DFT results

We ran r2SCAN on Sc5Pd2Pt5 (C2/m) and found that its mean atoms-in-molecules (AIM) charge on Sc is 1.67 e, its mean atoms-in-molecules (AIM) charge on Pd is -0.83 e and its mean atoms-in-molecules (AIM) charge on Pt is -1.34 e.
When Fd-3m Si(110) on P-4m2 HgCdTe2(100) [zincblende (110)] is calculated with r2SCAN+rVV10 with HSE06 band edges, the VBO (Si − HgCdTe$_2$) is 0.33 eV and the CBO (Si − HgCdTe$_2$) is 1.01 eV.
We ran r2SCAN on orthorhombic perovskite zinc metagermanate and found that its Fröhlich coupling constant α for electrons is 1.74, its electron polaron binding energy is 98 meV, its electron polaron effective mass is 0.35 m0 and its average longitudinal optical (LO) phonon energy is 55 meV.
When the (0001) face of NaBe$_4$SbO$_7$ (P6$_3$mc) (top layer Sb, then 4 O and, on the other side, top layer Be, then NaO$_3$) is calculated with r2SCAN, the average surface energy of the two slab faces is 2.53 J/m² and the half the trace of the mean surface stress tensor (tensile positive) is 0.0 N/m.
When lithium strontium germanate (Li$_2$SrGeO$_4$) (P3$_1$21) is calculated with r2SCAN, the formation energy is -2.44 eV atom⁻¹.
We ran r2SCAN on KRhSSe (R3m) and found that its formation energy is -0.89 eV atom⁻¹.
We ran r2SCAN on Ca$_2$Ni$_2$Ga (C2/c) and found that its electric field gradient (EFG) V$_{zz}$ at calcium nuclei is 3.05 ×10²¹ V/m², its η$_Q$(Ca) is 0.79, its modulus of the calcium nuclear quadrupole coupling e²Qq/h is 3.01 MHz, its highest-frequency Ca NQR line is 0.601 MHz, its electric field gradient (EFG) V$_{zz}$ at nickel nuclei is -3.36 ×10²¹ V/m² and its η$_Q$(Ni) is 0.58.
When SrAg$_3$F$_{12}$ (R$\bar{3}$c) is calculated with r2SCAN, the orbital-resolved DOS at E$_F$ for Ag 4d (eV⁻¹ per Ag atom) is 0.57, the orbital-resolved DOS at E$_F$ for Sr 4d (eV⁻¹ per Sr atom) is 0.008 and the orbital-resolved DOS at E$_F$ for F 2p (eV⁻¹ per F atom) is 0.61.
When chalcopyrite magnesium silicon nitride (under uniaxial strain of +3% in the [110] direction) is calculated with r2SCAN, the average Poisson strain is -1.129 %.
We ran r2SCAN on SnGe$_{11}$ (Pmm2) and found that its density of electronic states g(E) within roughly 0.4 eV on either side of the Fermi level is 0.030 states/eV per atom.
When HfO$_2$ (111) (Fm$\bar{3}$m) covered by HfN (100) (Fm$\bar{3}$m) is calculated with r2SCAN+rVV10, the shortest interfacial contact distance is 2.10 Å and the interfacial dipole energy is -0.489 eV.
We ran r2SCAN on MgCaO$_2$ (Pmmn) (remark: without LO-TO splitting) and found that its ω$_{max}$(Γ) is 551 cm⁻¹.
When Cs$_2$MnS$_2$ (Ibam) is calculated with r2SCAN+rVV10, the bulk modulus is 26 GPa.
We ran a dielectric-dependent hybrid with spin–orbit coupling on La0.5Y0.5ScO3/K0.5Na0.5TaO3 on La0.5Y0.5ScO3(001) and found that its VBO (La$_{0.5}$Y$_{0.5}$ScO$_3$ − K$_{0.5}$Na$_{0.5}$TaO$_3$) is 0.011 eV, its computed bandgap of La$_{0.5}$Y$_{0.5}$ScO$_3$ is 6.313 eV and its computed bandgap of K$_{0.5}$Na$_{0.5}$TaO$_3$ is 3.844 eV.
When Ag$_2$Ga$_2$Sn (P4/mbm) is calculated with r2SCAN, the bandwidth of hyperbolic dispersion is 0.00 eV and the absorptive part ε$_2$ of the interband dielectric function averaged from 800 to 2500 nm is 88.
We ran r2SCAN+U on Sr$_2$ScCrO$_6$ (C2/m) and found that its crystallographic density D$_x$ is 5.07 g/cm^3.
When CrTi$_2$Te$_6$ (C2/m) is calculated with r2SCAN+rVV10, the Te 5p orbital occupancy per atom is 4.3 and the occupied Te 5p band centre relative to E$_F$ is -2.65 eV.
When a Tl (0001)/W$_2$C (111) stack is calculated with r2SCAN+rVV10, the separation work is 1.90 J/m², the adhesion work (no more than twice the surface energy of the metal) is 0.94 J/m², the contact angle θ is 0 ° and the metal–substrate distance is 1.82 Å.
We ran r2SCAN with HSE06 band edges on antisite aluminum on the indium sublattice in In$_2$AlN$_3$ (Cmc2$_1$) (atomic chemical potentials pinned by the products of host decomposition) and found that its defect formation energy ΔH$_D$,q (q = 0, E$_F$ = E$_V$) is 0.38 eV.
We ran r2SCAN on LiAlSi (F$\bar{4}$3m) and found that its shear modulus μ is 61 GPa and its E is 141 GPa.
We ran r2SCAN+U on BaHoFe2O5 (Pmma) (remark: 4f levels left out) and found that its energy above hull (E$_{hull}$) is 14 meV per atom, its crystallographic density D$_x$ is 7.04 g/cm^3 and its net magnetic moment excluding 4f moments is 0.00 μB per formula unit.
We ran HSE06 with spin–orbit coupling on anti-Ruddlesden-Popper Ca$_4$Sb$_2$O and found that its undoped Seebeck coefficient at 900 K in the density-of-states scattering model is -490 μV/K.
When GaSnO2Cl (P21/m) is calculated with r2SCAN+rVV10, the energy above hull (E$_{hull}$) is 91 meV per atom, the E$_{coh}$ is 4.34 eV atom⁻¹, the crystallographic density D$_x$ is 4.26 g/cm^3 and the SOC-corrected formation energy is -1.636 eV atom⁻¹.
We ran TASK on FeCo2Ni2 (P4/m) (1 + 1 superlattice) and found that its density of electronic states g(E) within roughly 0.4 eV on either side of the Fermi level is 0.804 states/eV per atom, its DOS spin polarization near E$_F$ is -69.53 % and its maximum atom-resolved spin moment is 3.106 μB.